Calculated properties

compound  space group  case  observed  method  remark  result
AuO<sub>8</sub>P<sub>2</sub>Ru  P-1  -  -  r2SCAN  -  largest spin magnetic moment in an atom-centered sphere 1.14 μ_B
C<sub>9</sub>H<sub>13</sub>FN<sub>6</sub>O<sub>3</sub>  P-1  -  -  r²SCAN + spin-orbit coupling  -  VB spin splitting 0.00 meV; k-linear spin-splitting coefficient of the valence band 0.00 eV Å; conduction-electron spin splitting 0.00 meV; spin-splitting strength α in the conduction band 0.00 eV Å
F<sub>5</sub>O<sub>7</sub>V<sub>4</sub>  P1  -  -  r²SCAN+U  -  magnetization M 0.00 Bohr magnetons per atom
Br<sub>8</sub>In<sub>3</sub>K<sub>3</sub>Mn  R-3m  -  -  HSE06  -  calculated smallest direct band-gap energy E<sub>g</sub>,dir 3.71 eV
LiMnS<sub>4</sub>Sn  Imma  -  -  r2SCAN  -  Néel transition temperature 139 K; mean-field ordering temperature 186 K; asymptotic Curie temperature 5.9 K; bandwidth of the spin-wave dispersion 36 meV; maximum magnon velocity v<sub>max</sub> 10 km/s; min. magnon speed 6.8 km/s
C10H12La2O16  P21/c  -  -  r²SCAN+rVV10  -  single-crystal elastic constant C44 21.5 GPa; single-crystal elastic constant C55 15.9 GPa; single-crystal elastic constant C66 21.9 GPa; single-crystal elastic constant C15 11.1 GPa; single-crystal elastic constant C25 -0.5 GPa; single-crystal elastic constant C35 0.9 GPa
BaInPd  C2/m  -  -  r2SCAN  -  E<sub>f</sub> -0.69 eV per atom
C<sub>2</sub>V<sub>5</sub>Zn  Immm  -  -  PBEsol  -  E<sub>f</sub> -0.37 eV per atom
Al<sub>4</sub>HfNi<sub>2</sub>Zn  I4/mmm  -  -  r2SCAN  -  reflectance at a wavelength of 450 nm 47 %; reflectance at a wavelength of 550 nm 46 %; reflectance at a wavelength of 633 nm 47 %; reflectance at a wavelength of 650 nm 47 %
AgNO<sub>5</sub>Te  Pbcn  -  -  r2SCAN  -  bulk elastic modulus 51 GPa
cyanospinel C<sub>4</sub>CdK<sub>2</sub>N<sub>4</sub>  -  -  -  revTPSS  -  bulk elastic modulus 14 GPa
Al<sub>2</sub>FeNi  P4/mmm  -  -  r²SCAN + spin-orbit coupling  -  orbital contribution to the Ni magnetic moment with spins oriented along the c axis 0.002 μ_B; Ni orbital magnetic moment (spin quantization axis along a) 0.006 μ_B
Ca<sub>2</sub>GeNi<sub>2</sub>  C2/c  -  -  r2SCAN  -  bare plasma frequency ω<sub>pl</sub> 3.11 eV; rms band velocity at the Fermi level 3.48 ×10⁵ m/s; ρ<sub>0</sub> × λ 19.4 ×10⁻¹⁶ Ω m²; min. plasma freq. 1.88 eV; maximum plasma frequency 4.66 eV; best-axis ρλ 9.48 ×10⁻¹⁶ Ω m²
HfTi3Pd2  P4mm  -  -  r2SCAN  -  single-crystal elastic constant C11 238 GPa; single-crystal elastic constant C12 89.7 GPa; single-crystal elastic constant C13 132 GPa; single-crystal elastic constant C33 168 GPa; single-crystal elastic constant C44 82.2 GPa; single-crystal elastic constant C66 64.0 GPa
CaMg<sub>5</sub>Sn<sub>2</sub>  Immm  -  -  r2SCAN  -  N(E<sub>F</sub>) including spin-orbit coupling 0.34 per eV per atom
Ca<sub>2</sub>O<sub>5</sub>Ru  P-1  -  -  r2SCAN  -  calculated density 4.38 g/cm³; energy relative to the most stable decomposition products 101 meV per atom; cohesive energy 5.20 eV per atom
AgMo<sub>2</sub>O<sub>8</sub>Y  C2/m  CB electrons  -  r²SCAN + spin-orbit coupling  -  Seebeck coefficient at 900 K and a carrier concentration of 1e+18 cm⁻³ -790 uV/K; Seebeck coefficient at 900 K and a carrier concentration of 1e+19 cm⁻³ -592 uV/K; Seebeck coefficient at 900 K and a carrier concentration of 1e+20 cm⁻³ -394 uV/K; Seebeck coefficient at 900 K and a carrier concentration of 1e+21 cm⁻³ -199 uV/K
BiMg<sub>2</sub>Pd<sub>9</sub>  P4/mmm  -  -  r2SCAN  -  reflectance at a wavelength of 450 nm 63 %; reflectance at a wavelength of 550 nm 63 %; reflectance at a wavelength of 633 nm 63 %; reflectance at a wavelength of 650 nm 63 %
FeNiSb<sub>2</sub>Zr<sub>2</sub>  R3m  -  -  r2SCAN  -  average on-site IFC (Zr) 188 N/m; average on-site IFC (Fe) 192 N/m; average on-site IFC (Ni) 131 N/m; average on-site IFC (Sb) 188 N/m
HfTiPd2W2  Imm2  -  -  rev-vdW-DF2  -  atomic volume 16.9 A^3/atom
AlInMnS<sub>4</sub>  Imma  -  -  r2SCAN  -  S 3p electron count per atom (filled states) 4.8; mean energy of the filled sulfur 3p states measured from the valence band edge -3.30 eV
BaCu<sub>7</sub>Zn<sub>5</sub>  Imm2  -  -  r2SCAN  -  Bader volume averaged over Ba sites 24.1 Å^3; Bader volume averaged over Cu sites 14.4 Å^3; Bader volume averaged over Zn sites 14.5 Å^3
CrNb<sub>2</sub>  I4/mmm  neutral antisite Nb on the Cr sublattice (NbCr), 27-atom cell  -  r2SCAN  -  avg. 1NN radial relaxation around the defect (+ outward, − inward) 0.055 Å; largest displacement magnitude among host-lattice atoms 0.055 Å
bixbyite In<sub>2</sub>O<sub>3</sub>  -  Al-Si pair (AlIn–SiIn)  -  HSE06  -  E<sub>bind</sub> ((Al<sub>In</sub>-Si<sub>In</sub>)<sup>••</sup> from Al<sub>In</sub><sup>•</sup> + Si<sub>In</sub><sup>•</sup>, isolated defects minus complex) 0.52 eV; E<sub>bind</sub> ((Al<sub>In</sub>-Si<sub>In</sub>)<sup>•</sup> from Al<sub>In</sub><sup>×</sup> + Si<sub>In</sub><sup>•</sup>, isolated defects minus complex) 0.17 eV
Ba2Mg4InGa3  P-4m2  -  -  r2SCAN  -  Ga 4s electron count per atom (filled states) 1.6; centre of gravity of the occupied Ga 4s states with respect to the Fermi energy -5.79 eV; Ga 4p electron count per atom (filled states) 3.3; centre of gravity of the occupied Ga 4p states with respect to the Fermi energy -1.37 eV
NiRuScZn  Pmmm  -  -  r2SCAN  -  ε′(633 nm) -1.2; imaginary part of the dielectric constant at a wavelength of 633 nm 25
BeS<sub>2</sub>Zn  R3m  -  -  HSE06  -  calculated smallest direct band-gap energy E<sub>g</sub>,dir 4.53 eV
Hf<sub>2</sub>S<sub>6</sub>Ti  C2/m  Nb-on-Ti substitution (NbTi)  -  r²SCAN+rVV10 with HSE06 band edges  -  unpaired-spin count for q = +1 0.00; unpaired-spin count for q = 0 1
zincblende MgS  -  -  MgS (NaCl type, Fm-3m): zone-centre LO phonon 430 cm⁻¹  r2SCAN  -  wavenumber ν̃ of the most intense IR line 336 cm^-1; intensity of the strongest IR band 757 km/mol; total IR intensity 757 km/mol; highest LO frequency of the IR-active modes 433 cm^-1
BeCdS<sub>2</sub>  Pna2<sub>1</sub>  vacancy on the Cd sublattice (VCd)  -  HSE06  further charges may be stable  transition level (+2/0) above E<sub>v</sub> 0.89 eV; transition level (+2/0) below E<sub>c</sub> 2.70 eV; transition level (0/−2) above E<sub>v</sub> 1.13 eV; transition level (0/−2) below E<sub>c</sub> 2.46 eV
Ge<sub>6</sub>Mn<sub>6</sub>Zr  P6/mmm  -  -  r2SCAN  -  unsigned quadrupole coupling constant (QCC) of Mn 38.1 MHz; highest NQR transition frequency for Mn 11.1 MHz
FeO<sub>9</sub>P<sub>3</sub>Tl  P1  -  -  r²SCAN+U  -  average Bader charge of Tl 0.89 e; average Bader charge of Fe 1.59 e; average Bader charge of P 3.86 e; average Bader charge of O -1.56 e